Calculations on Ge_{N} in MgGeN₂ (I-42d) with DD-RSH-CAM yield a trap level E_t − E_v (+3/+1) of 1.38 eV, a trap depth E_c − E_t (+3/+1) of 3.23 eV, a trap level E_t − E_v (+1/0) of 2.05 eV, a trap depth E_c − E_t (+1/0) of 2.56 eV, a trap level E_t − E_v (0/−1) of 3.26 eV and a trap depth E_c − E_t (0/−1) of 1.35 eV.
Calculations on F_{Te} in Hg₂BeTe₃ (Cmc2₁) (site multiplicity 8, Wyckoff letter b, coordinates 0.15, 0.19, 0.39) with r²SCAN+rVV10 with HSE06 band edges yield a trap level E_t − E_v (+1/−1) of 0.52 eV and a trap depth E_c − E_t (+1/−1) of 0.70 eV.
With r²SCAN+rVV10 with HSE06 band edges, we obtain for a substitutional Mg impurity at the Sm site in NaSmSe2 (R-3m) (remark: 4f levels left out) a trap level E_t − E_v (0/−1) of 0.39 eV and a trap depth E_c − E_t (0/−1) of 2.15 eV.
Calculations on N on S's site in B2CS (I-42d) with r²SCAN with HSE06 band edges yield a trap level E_t − E_v (0/−1) of 0.07 eV and a trap depth E_c − E_t (0/−1) of 2.15 eV.
Calculations on Va_{As} in ordered InAs₀.₈₇₅P₀.₁₂₅ (F-43m) (on the 4a site, fractional coordinates 0, 0, 0) with r²SCAN+rVV10 with HSE06 band edges (remark: further charges may be stable) yield a trap level E_t − E_v (+1/0) of 0.53 eV and a trap depth E_c − E_t (+1/0) of 0.00 eV.
Calculations on Baᵢ in BaZrN₂ (P4/nmm) with r²SCAN with HSE06 band edges (remark: further charges may be stable) yield a trap level E_t − E_v (+2/+1) of 2.05 eV, a trap depth E_c − E_t (+2/+1) of 0.02 eV and a trap depth E_c − E_t (+1/0) of 0.00 eV.
Calculations on Mg_{Cu} in CuScHfS₄ (Imma) with HSE06 hybrid DFT (remark: further charges may be stable) yield a trap level E_t − E_v (+1/0) of 0.90 eV and a trap depth E_c − E_t (+1/0) of 0.00 eV.
With r²SCAN with HSE06 band edges, we obtain for Ru_{Sn} in rutile SnO₂ (P4₂/mnm) a trap level E_t − E_v (+2/+1) of 0.41 eV, a trap depth E_c − E_t (+2/+1) of 2.43 eV, a trap level E_t − E_v (+1/0) of 1.69 eV and a trap depth E_c − E_t (+1/0) of 1.15 eV.
With r²SCAN with HSE06 band edges, we obtain for S_{O} in alpha-PbO2-type GeO₂ (remark: further charges may be stable) a trap level E_t − E_v (+3/+2) of 0.42 eV, a trap depth E_c − E_t (+3/+2) of 3.56 eV, a trap level E_t − E_v (+2/0) of 2.10 eV and a trap depth E_c − E_t (+2/0) of 1.88 eV.
With DD-RSH-CAM, we obtain for H vacancy in C13H20N2O (P-1) (site 2i at 0.09 0.23 0.51) a trap level E_t − E_v (+1/0) of 1.73 eV, a trap depth E_c − E_t (+1/0) of 5.51 eV, a trap level E_t − E_v (0/−1) of 5.16 eV and a trap depth E_c − E_t (0/−1) of 2.07 eV.
Calculations on a substitutional Mg impurity at the Sm site in RbSmMo2O8 (Pbcn) with DD-RSH-CAM (remark: 4f levels left out) yield a trap level E_t − E_v (+1/0) of 1.72 eV, a trap depth E_c − E_t (+1/0) of 5.38 eV, a trap level E_t − E_v (0/−1) of 2.84 eV and a trap depth E_c − E_t (0/−1) of 4.27 eV.
With PBE0, we obtain for a nearest-neighbor Va_{N}–O_{N} pair in β-Si₃N₄ (remark: O_N–v_N(+4) may not be converged; at or just beyond a band edge in HSE06) a trap level E_t − E_v (+4/+2) of 0.30 eV and a trap depth E_c − E_t (+4/+2) of 6.23 eV.
With HSE06 hybrid DFT, we obtain for Va_{W} in Ca₃WO₆ (R-3) (on the 3a site, fractional coordinates 0, 0, 0) (remark: further charges may be stable) a trap level E_t − E_v (−2/−4) of 3.23 eV and a trap depth E_c − E_t (−2/−4) of 1.65 eV.
Calculations on Mg_{In} in InTa(PO₄)₂(SO₄) (Cc) with DD-RSH-CAM (remark: further charges may be stable) yield a trap level E_t − E_v (0/−1) of 2.96 eV and a trap depth E_c − E_t (0/−1) of 4.61 eV.
With HSE06 hybrid DFT, we obtain for Va_{S} in InSb₂S₄Cl (C2/m) (4i Wyckoff site with reduced coordinates (0.04, 0, 0.22)) (remark: further charges may be stable) a trap level E_t − E_v (+2/−2) of 1.48 eV and a trap depth E_c − E_t (+2/−2) of 0.72 eV.
Calculations on Te on Sb's site in BiSb3Se6 (P21/m) (site 2e at 0.35 0.25 0.93) with DD-RSH-CAM yield a trap level E_t − E_v (+1/−1) of 0.51 eV and a trap depth E_c − E_t (+1/−1) of 0.25 eV.
With r²SCAN with HSE06 band edges, we obtain for Si_{Al} in Ca₃Al₂As₄ (C2/c) a trap level E_t − E_v (+1/0) of 1.34 eV, a trap depth E_c − E_t (+1/0) of 0.39 eV, a trap level E_t − E_v (0/−1) of 1.41 eV and a trap depth E_c − E_t (0/−1) of 0.32 eV.
Calculations on a nearest-neighbor La_{Hf}–In_{Hf} pair in monoclinic HfO₂ (P2₁/c) with r2SCAN meta-GGA (remark: the host may rearrange around In_Hf–La_Hf(+2); the host may rearrange around In_Hf–La_Hf(+1); a lower state of In_Hf–La_Hf(+1) may be missing) yield a trap level E_t − E_v (+2/+1) of -0.25 eV.
With HSE06 hybrid DFT, we obtain for F_{O} in SrLaGaO₄ (I4mm) (on the 2a site, fractional coordinates 0, 0, 0.81) (remark: further charges may be stable) a trap level E_t − E_v (+1/0) of 4.77 eV and a trap depth E_c − E_t (+1/0) of 0.01 eV.
With r²SCAN with HSE06 band edges, we obtain for Va_{Ga} in NaLaGa₄S₈ (Fddd) (site multiplicity 32, Wyckoff letter h, frac. coords 0.09 0.3 0.25) (remark: further charges may be stable) a trap level E_t − E_v (+3/+1) of 0.55 eV, a trap depth E_c − E_t (+3/+1) of 2.67 eV, a trap level E_t − E_v (+1/−1) of 1.62 eV, a trap depth E_c − E_t (+1/−1) of 1.60 eV, a trap level E_t − E_v (−1/−3) of 2.02 eV and a trap depth E_c − E_t (−1/−3) of 1.20 eV.
Calculations on Si_{B} in Mg₈B₅N₁₀I (Imma) (site multiplicity 8, Wyckoff letter h, frac. coords 0 0.04 0.65) with HSE06 hybrid DFT yield a trap level E_t − E_v (+1/0) of 2.32 eV, a trap depth E_c − E_t (+1/0) of 1.61 eV, a trap level E_t − E_v (0/−1) of 3.02 eV and a trap depth E_c − E_t (0/−1) of 0.91 eV.
Calculations on Ga on Ge's site in Ge4Se3S (P-1) (site 2i at 0.24 0.87 0.38) with HSE06 hybrid DFT (remark: further charges may be stable) yield a trap level E_t − E_v (+1/−1) of 0.48 eV and a trap depth E_c − E_t (+1/−1) of 0.98 eV.
With HSE06 hybrid DFT, we obtain for Sb_{Sn} in Cu₆SnWSe₈ (F-43m) a trap level E_t − E_v (+1/0) of 0.84 eV and a trap depth E_c − E_t (+1/0) of 0.21 eV.
Calculations on a nearest-neighbor Va_{Si}–O_{N} pair in sinoite (Si₂N₂O) with HSE06 hybrid DFT (remark: O_N–v_Si(-3) may not be converged; O_N–v_Si can rearrange into a lower defect) yield a trap level E_t − E_v (−2/−3) of 3.37 eV and a trap depth E_c − E_t (−2/−3) of 3.24 eV.